Calculated properties

compound & symmetry & theory & result \\
\hline
Mo3NbW2 & Cmm2, no. 35 & PET-MAD-S 1.6 (machine-learned potential) & unit cell volume (12 atoms) 194.4 Å³ \\
CdTe & - & LDA & unit cell volume 265.3 Å³; number of atoms in the cell 8 \\